First-principles data

Crystal & Symmetry & System & Theory & Substitution energy [eV] \\
\hline
Mg$_2$TiO$_4$ & P4$_1$22 & substitutional antimony on the magnesium site (4-fold site), 1 in 8 & DFT (PBEsol) & 5.49 \\
SnGe3O8 & C2 & Bi substituting for Ge (site 2 of 2), 1 in 6 & DFT (PBEsol) & 3.25 \\